Simulation summary

Task: estimate the r2SCAN+rVV10 with HSE06 band edges result for $\mathrm{As_{Si}}$ in Ba$_{13}$Sn$_8$Si$_6$As$_{22}$ (I$\bar{4}$2m) (4d site at (0, 0.5, 0.25)).
Answer: no. of unpaired electrons for defect charge +1 0.00, no. of unpaired electrons for defect charge 0 1 and no. of unpaired electrons for defect charge -1 0.00

Task: estimate the DFT (r2SCAN) result for Zr4SnC3 (P63/mmc).
Answer: zirconium 4d density of states at the Fermi energy per eV per zirconium atom 0.45, tin 5s density of states at the Fermi energy per eV per tin atom 0.014, tin 5p density of states at the Fermi energy per eV per tin atom 0.15 and carbon 2p density of states at the Fermi energy per eV per carbon atom 0.076

Q: What does r2SCAN+rVV10 give for InAlS$_2$ (C2/m) (T = 300 K)?
A: The median heat-carrier MFP is 6.9 nm, the median velocity of the phonons responsible for heat conduction is 2.4 km s⁻¹ and the τ$_{median}$ of heat-conducting phonons is 2.8 ps.

Q: What does r2SCAN+rVV10 give for CsBeBr$_3$ (C2/m)?
A: The electron effective mass at 5° from [101] is 0.34 m_0 and the electron mass transverse to that direction is 0.36 m_0.